Computed values

According to r²SCAN, orthorhombic TaAl (Cmmm) has a conventional cell volume (4 atoms) of 66.18 Å³.
At the MACE-MPA-0 (machine-learned potential) level, orthorhombic Au$_3$Sn$_2$ (Fdd2) shows a cell volume V of 872.5 Å³, a number of formula units Z of 8 and a volume per atom of 21.81 Å³.
According to PBE, monoclinic Na$_2$CuSi$_2$O$_6$ (P2$_1$/c) has a cell volume V of 296.8 Å³ and a number of atoms in the cell of 22.
According to PET-OMat-S (machine-learned potential), L12 Ni$_3$Mn has a volume of the conventional unit cell of 44.99 Å³ and a number of formula units Z of 1.
At the PBEsol level, hexagonal HfO (P$\bar{6}$2m) shows a volume of the conventional unit cell (Z = 3) of 73.49 Å³.
At the r²SCAN level, Sc9Ni2Pd (Immm) shows a cell volume of 489.7 Å³, a number of formula units Z of 2 and a volume per atom of 20.40 Å³.
At the PBEsol level, orthorhombic MgCd$_2$Hg$_2$Te$_5$ (Imm2) shows a volume of the conventional unit cell (20 atoms) of 682.8 Å³.
At the PBE level, trigonal InBSb$_2$ (P3m1) shows a unit cell volume (4 atoms) of 106.1 Å³.
At the MACE-MPA-0 (machine-learned potential) level, jacutingaite (Pt$_2$HgSe$_3$) shows a conventional cell volume of 270.9 Å³ and a number of atoms in the cell of 12.
According to PET-OMAD-S (machine-learned potential), rhombohedral Hg$_6$ZnSeTe$_6$ (R3m) has a cell volume (hexagonal axes, 42 atoms) of 1379 Å³.
According to r²SCAN+rVV10, Mn2ScO4H (P2/c) has a unit cell volume (Z = 2) of 180.6 Å³ and a volume per atom of 11.29 Å³.
At the r²SCAN level, orthorhombic Ba$_3$BN$_3$ (Cmcm) shows a unit cell volume (Z = 4) of 588.6 Å³.
According to LDA, monoclinic CSe$_2$ (C2/c) has a volume of the conventional unit cell (Z = 4) of 300.8 Å³.
At the optB88-vdW level, cubic ZrCoZnIn (F$\bar{4}$3m) shows a unit cell volume (Z = 4) of 262.4 Å³ and a volume per atom of 16.40 Å³.
According to r²SCAN, tetragonal Rb$_2$VF$_2$Br$_4$ (I4/mmm) has a cell volume (18 atoms) of 532.2 Å³ and a volume per atom of 29.56 Å³.
At the HSE06 level, WO3 (P63) shows a volume of the unit cell of 96.76 Å³ and a number of atoms in the cell of 8.